Computed values

tetragonal Bi1 Cu2 O2 S2 Y1 (P4mm) by r²SCAN → energy above the convex hull 25 meV/atom, cohesive energy 4.73 eV/atom, density ρ 6.95 g/cm^3, ΔHf (incl. SOC) -1.452 eV/atom
Ti3VFe2 (P4/mmm) by r²SCAN → energy above the convex hull 16 meV/atom, cohesive energy 4.82 eV/atom, density ρ 6.18 g/cm^3
Ruddlesden–Popper Li2SrTa2O7 (I4/mmm) by r²SCAN → energy above the convex hull 0.0 meV/atom, cohesive energy 6.44 eV/atom, density ρ 6.75 g/cm^3, ΔHf (incl. SOC) -3.045 eV/atom
tetragonal Br2 Cl4 Pt1 Rb2 (I4/mmm) by r2SCAN+rVV10 → energy above the convex hull 4 meV/atom, cohesive energy 3.21 eV/atom, density ρ 4.42 g/cm^3, ΔHf (incl. SOC) -1.432 eV/atom
rhombohedral Ca1 F6 Ru1 (R-3) by r²SCAN → energy above the convex hull 0.0 meV/atom, cohesive energy 4.55 eV/atom, density ρ 3.54 g/cm^3
monoclinic Cl4 F2 K2 W1 (C2/m) by r2SCAN+U+rVV10 → energy above the convex hull 0.0 meV/atom, density ρ 3.68 g/cm^3
triclinic C26H16F8P2 (P-1) by r2SCAN+rVV10 → energy above the convex hull 321 meV/atom, cohesive energy 5.15 eV/atom, density ρ 1.67 g/cm^3
cubic ordered Ba0.25Sr0.75O (Pm-3m) by r²SCAN → energy above the convex hull 43 meV/atom, cohesive energy 5.23 eV/atom, density ρ 5.26 g/cm^3
tetragonal Ac4 Al3 Ni1 O12 (I4/mmm) by r2SCAN+U → energy above the convex hull 24 meV/atom, density ρ 8.84 g/cm^3, ΔHf (incl. SOC) -3.355 eV/atom
K2Sc2ZrS6 (C2/m) by r2SCAN+rVV10 → energy above the convex hull 0.0 meV/atom, cohesive energy 5.17 eV/atom, density ρ 2.79 g/cm^3
hexagonal Cs2 K1 P1 (P6_3/mmc) by r2SCAN+rVV10 → energy above the convex hull 0.0 meV/atom, cohesive energy 1.87 eV/atom, density ρ 3.44 g/cm^3
tetragonal Al1 Co2 Fe2 Ga1 Ti2 (P-4m2) by r²SCAN → energy above the convex hull 36 meV/atom, cohesive energy 4.73 eV/atom, density ρ 7.34 g/cm^3
AcPuN3 (C2/m) by r²SCAN → energy above the convex hull 0.0 meV/atom, cohesive energy 5.53 eV/atom, density ρ 10.93 g/cm^3, ΔHf (incl. SOC) -1.378 eV/atom
monoclinic C8H22I4N2Pb (P2_1/c) by r2SCAN+rVV10 → energy above the convex hull 44 meV/atom, cohesive energy 3.86 eV/atom, density ρ 2.97 g/cm^3, ΔHf (incl. SOC) -0.291 eV/atom
C4H7LiO6 (P21/c) by r2SCAN+rVV10 → energy above the convex hull 116 meV/atom, cohesive energy 4.63 eV/atom, density ρ 1.69 g/cm^3
orthorhombic Cm2SnS5 (Pbam) by r²SCAN → energy above the convex hull 0.0 meV/atom, cohesive energy 4.81 eV/atom, density ρ 7.42 g/cm^3, net magnetisation 0.00 μB per formula unit, ΔHf (incl. SOC) -1.587 eV/atom
triclinic C15H13BrN2 (P-1) by r2SCAN+rVV10 → energy above the convex hull 206 meV/atom, cohesive energy 5.09 eV/atom, density ρ 1.66 g/cm^3
CsHgRhF6 (P312) by r²SCAN → energy above the convex hull 6 meV/atom, cohesive energy 3.37 eV/atom, density ρ 4.93 g/cm^3, ΔHf (incl. SOC) -2.048 eV/atom
BaMgS2 (Pnma) by r2SCAN+rVV10 → energy above the convex hull 19 meV/atom, cohesive energy 4.60 eV/atom, density ρ 3.60 g/cm^3
orthorhombic Cs2 Se5 Th2 (Cmce) by r2SCAN+rVV10 → energy above the convex hull 0.0 meV/atom, cohesive energy 5.00 eV/atom, density ρ 6.42 g/cm^3, ΔHf (incl. SOC) -1.917 eV/atom
monoclinic As6 F46 Nd2 Xe5 (C2/m) by r2SCAN+rVV10 (remark: 4f levels left out) → energy above the convex hull 0.0 meV/atom, density ρ 3.90 g/cm^3, ΔHf (incl. SOC) -2.221 eV/atom
ThZrGe2O8 (I-4m2) by r²SCAN → energy above the convex hull 58 meV/atom, cohesive energy 6.36 eV/atom, density ρ 6.31 g/cm^3, ΔHf (incl. SOC) -2.851 eV/atom
monoclinic Ag1 Cu1 F3 (C2/m) by r²SCAN → energy above the convex hull 17 meV/atom, cohesive energy 3.44 eV/atom, density ρ 5.90 g/cm^3
Tl2ThF6 (P-62m) by r²SCAN → energy above the convex hull 0.0 meV/atom, cohesive energy 5.06 eV/atom, density ρ 7.98 g/cm^3, ΔHf (incl. SOC) -3.309 eV/atom